Formula & Symmetry & Method & E_form [eV atom⁻¹] & measured \\
\hline
Li2Ca5MgSc4O11 & R3m, #160 & r2SCAN & -3.0 & - \\
RbBaSb & P6_3/mmc, #194 & MACE-MPA-0 (machine-learned potential) & -0.8 & - \\
Pt2Al3Si & Pn-3m & PBEsol & -0.8 & - \\
Ba2Au3GaSn4 & P-4m2, #115 & r2SCAN & -0.6 & - \\
corundum-type V2O3 & R-3c & PET-OMATPES (a learned potential that was trained on r2SCAN), at its own relaxed structure and not DFT's & -2.6 & formation enthalpy = -1228 kJ/mol (298 K) \\
VPt4Si5 & P3m1, #156 & SCAN+rVV10 & -0.7 & - \\
La9ScMg2 & P4/mmm, #123 & r2SCAN & 0.0 & - \\
Cs2KMoCl6 & Fm-3m & AM05 & -1.5 & - \\